Crystal; Symmetry; Functional; Remark; Result
WHfVO6; P312; r²SCAN; not the ground state; total magnetic moment 3.00 μB/formula unit
YFe5Ga7; Imm2, orthorhombic; r²SCAN; -; total spin moment 11.60 μB per formula unit
La3Ga5SnO14; P321; GGA-PBEsol; -; total spin moment per formula unit 0.00 μB
Zr2TaCN2; P-3m1, trigonal; r²SCAN; -; total magnetic moment 0.00 μB per formula unit
Zr2Be17; R-3m, rhombohedral; r2SCAN+rVV10; -; magnetic moment 0.00 μB per formula unit
MoCu2Al; F-43m, cubic; r²SCAN; another spin order may be lower; total magnetic moment 2.04 μB per formula unit
Ge2Cr2O5; P-3m1, trigonal; MS2; another spin order may be lower; total spin moment per formula unit 4.81 μB
NASICON-type NaSn2(PO4)3; R-3, rhombohedral; r2SCAN+rVV10; -; total spin moment per formula unit 0.00 μB
beta-GaS; P63/mmc; r2SCAN+rVV10; -; net magnetic moment per formula unit 0.00 μB
Na3AmI6; C2, monoclinic; r2SCAN+rVV10; -; total magnetic moment 0.00 μB/formula unit
YMn2Sn2; I4/mmm, tetragonal; BEEF-vdW; not the ground state; net moment 6.95 μB/formula unit
Ni2P2O6·10H2O; Cm, monoclinic; r2SCAN+rVV10; -; magnetic moment per formula unit 0.00 μB
CaV2O5; C2/c, monoclinic; r²SCAN; -; net magnetic moment 2.0 μB per formula unit
O3-NaNiO2; R-3m; GGA-PBEsol; another spin order may be lower; total magnetic moment per formula unit 1.0 μB
CoO; R3m; r2SCAN+U; -; total magnetic moment per formula unit 0.00 μB
Cu2GaMnSe4; I-42m, tetragonal; GGA-PBEsol; -; magnetic moment 4.0 μB/formula unit
VOCl; Pmmn, orthorhombic; PBE+D3; in its own antiferromagnetic order; magnetic moment per formula unit 0.00 μB
SrCaHf2O6; Pmc21, orthorhombic; r²SCAN; -; magnetic moment per formula unit 0.00 μB
YTiCo11; Imm2, orthorhombic; r²SCAN; -; net magnetic moment 17.39 μB/formula unit
MgPt2Au; P4/nmm, tetragonal; r²SCAN; -; magnetic moment 0.00 μB per formula unit
Nb4VCr2N7; C2/m; GGA-PBEsol; "doubtful; another spin order may be lower"; magnetic moment 3.22 μB per formula unit
BeMnO2; I-42d, tetragonal; PBE+U; -; magnetic moment per formula unit 0.00 μB
Mn2FeGaN; P4/mmm; TPSS; another spin order may be lower; total spin moment 7.84 μB per formula unit
I-Cu2WS4; -; r2SCAN+D4; -; total magnetic moment per formula unit 0.00 μB
FeO2; Fd-3m, cubic; r²SCAN; another spin order may be lower; total spin moment 2.00 μB/formula unit
HfGeO4; I41/a, tetragonal; HSE06; -; magnetic moment 0.00 μB/formula unit
PdPtAgH; P3m1; r2SCAN+rVV10; -; magnetic moment per formula unit 0.00 μB
Fe3VO6; C2/c, monoclinic; r2SCAN+U; -; total magnetic moment per formula unit 2.0 μB
Li2ZrO3; C2/m; r2SCAN+rVV10; -; net moment per formula unit 0.00 μB
Mg3Te2Se; Cc, monoclinic; HSEsol; -; total spin moment per formula unit 0.00 μB
YNiRuSi2; I-4m2, tetragonal; r²SCAN; -; total spin moment 0.00 μB/formula unit
LiV2O5; P4/nmm, tetragonal; r2SCAN+U; -; net moment 0.00 μB per formula unit